Simulation summary

LaZr (No. 57) by DFT-r2SCAN => resistivity times mean free path along worst axis 20.6 ×10⁻¹⁶ Ω m²
krauskopfite (BaSi2O4(OH)2·2H2O), (001) facet, top layer H (out of O3H), then O (out of SiOH), H, SiH (out of SiOH), H, 3 O (out of O3H) and BaO by DFT-r2SCAN => outer atoms move out from slab middle (H) -1.00 Å
B6Mo2Y (No. 191), cell parameters taken from YNb2B6 by OFR2 => density of states within about 0.2 eV of the Fermi level 0.522 states/eV per atom
CaCu3Cr4O12 (Im-3) by r2SCAN+U => elastic constant (C11) 393 GPa, elastic constant (C12) 140 GPa, elastic constant (C44) 111 GPa